Simulation summary

Crystal & Space group & Method & Result \\
\hline
CSi3O8 & C2/m, #12 & DFT-PBEsol & unit cell volume 183.9 Å³; number of atoms in the cell 24; volume per atom 7.661 Å³ \\
InAlSb2 & P-4m2, #115 & DFT-r2SCAN & volume of the unit cell (4 atoms) 128.6 Å³ \\
V5Cu & P4/mmm & DFT-PBEsol & cell volume 76.55 Å³; number of formula units Z 1; volume per atom 12.76 Å³ \\
HfZrN2 & P2/m, #10 & SevenNet-l3i5 (machine-learned potential) & conventional cell volume 47.84 Å³; number of atoms in the cell 4 \\
alpha-Sn & Fd-3m & PET-MAD-S 1.6 (machine-learned potential) & unit cell volume 285.0 Å³; number of atoms in the cell 8 \\
Li2TlIn & Fm-3m, #225 & DFT-r2SCAN & volume of the unit cell (16 atoms) 317.1 Å³ \\
BeZn3Te2S2 & Cmm2, #35 & DFT (LDA) & cell volume V 336.8 Å³; number of atoms in the cell 16 \\
Y6Pd2Au & Immm, #71 & DFT-r2SCAN & conventional cell volume (36 atoms) 931.7 Å³ \\